First-principles data

According to r2SCAN, As1 Be1 [I4₁/amd] has a magnetic moment of 0.00 μB per formula unit.

At the r2SCAN level, Sb1 Te1 U1 [P4/nmm] (remark: the magnetic order is undecided) shows a magnetic moment per formula unit of 2.75 μB.

At the r²SCAN+rVV10 level, As1 Sc3 Te3 [P2₁/m] shows a total magnetic moment per formula unit of 0.00 μB.

According to PBE, rock salt lanthanum monoxide has a net moment per formula unit of 0.00 μB.

According to r²SCAN+rVV10, Sn3Se7 [C2/m] has a magnetic moment of 0.00 μB/formula unit.

According to r2SCAN, O13 Sb2 Zr4 [P1] has a net moment of 0.00 μB per formula unit.

According to r2SCAN, As1 H3 La2 [P3̄m1] has a net magnetic moment of 0.00 μB per formula unit.

According to r2SCAN, Cl2 Pd3 S4 [C2/m] has a magnetic moment per formula unit of 0.00 μB.

At the HSE06 level, magnesium dimolybdate [P2₁/c] shows a magnetic moment per formula unit of 0.00 μB.

At the PBEsol level, Fe5Pt4Ni4 [I4/m] (remark: another spin order may be lower) shows a total magnetic moment per formula unit of 17.65 μB.

According to r2SCAN, Ba1 Sn1 [Cmcm] has a net magnetic moment of 0.00 μB per formula unit.

According to r²SCAN+rVV10, Sb3 Sc1 Te6 [R3̄m] has a net magnetic moment of 0.00 μB per formula unit.

According to PBEsol, Fe1 Ni6 Pt1 [Fm3̄m] (remark: another spin order may be lower) has a total magnetic moment per formula unit of 6.93 μB.

At the PBEsol+SOC level, Ni4 Pd1 [C2/m] (remark: another spin order may be lower) shows a net magnetic moment per formula unit of 2.84 μB.

At the r2SCAN level, Li3 Mo1 N4 Ta1 [R3m] shows a net moment of 0.00 μB per formula unit.

At the r²SCAN+rVV10 level, O1 Se1 Ti1 [P2₁3] shows a total spin moment per formula unit of 0.00 μB.

At the r2SCAN level, pyrite-type nickel diselenide shows a magnetic moment per formula unit of 0.00 μB.

According to r2SCAN, hafnium germanate [I4₁/a] has a magnetic moment of 0.00 μB per formula unit.

According to r2SCAN, Be2 Fe1 Pt1 [I4/mmm] has a magnetic moment of 0.00 μB/formula unit.

At the PBEsol level, U2Fe3Si [P63/mmc] shows a total spin moment per formula unit of 0.00 μB.

According to HSE06, Ta2Fe3Co [P63/mmc] has a magnetic moment of 10.32 μB per formula unit.

According to r²SCAN+U, Nb3 O8 V1 [Cmmm] has a total magnetic moment per formula unit of 0.00 μB.

According to HSE06, Ag2 In2 S3 Se1 [C2] has a magnetic moment per formula unit of 0.00 μB.

At the LAK level, Co1 Cu1 [P6₃/mmc] (remark: another spin order may be lower) shows a net moment per formula unit of 1.82 μB.

According to r2SCAN, Co2 Nb1 V3 [P4/mmm] (remark: another spin order may be lower) has a total magnetic moment per formula unit of 3.48 μB.

According to HSE06, BaCa7Ti8O24 [I-4m2] has a magnetic moment of 0.00 μB per formula unit.

According to r²SCAN+rVV10, lithium bifluoride [R3̄m] has a magnetic moment of 0.00 μB per formula unit.

At the r²SCAN+rVV10 level, Cl1 Rh1 Se1 [P6₃mc] shows a total magnetic moment per formula unit of 0.00 μB.

According to r2SCAN, Ba2 N4 Th3 [P3̄m1] has a magnetic moment per formula unit of 0.00 μB.

At the PW91 level, O4 Sn1 V1 [Cmmm] shows a magnetic moment of 1.00 μB/formula unit.

According to r²SCAN+rVV10, Mn5PtAs2 [P4/nmm] has a total spin moment per formula unit of 3.48 μB.

At the B3LYP level, inverse spinel copper ferrite [Imma] shows a net moment of 1.00 μB/formula unit.